Calculated properties

Compound & Space group & Method & Elastic stiffness constant C$_{44}$ [GPa] & Elastic stiffness constant C$_{55}$ [GPa] & Elastic stiffness constant C$_{66}$ [GPa] & Elastic stiffness constant C$_{14}$ [GPa] & Elastic stiffness constant C$_{15}$ [GPa] & Elastic stiffness constant C$_{16}$ [GPa] \\
\hline
Ca$_2$Fe$_2$Si$_5$O$_{14}$(OH) & P$\bar{1}$ & r2SCAN+U & 63.1 & 50.3 & 39.1 & 0.5 & 23.2 & 5.5 \\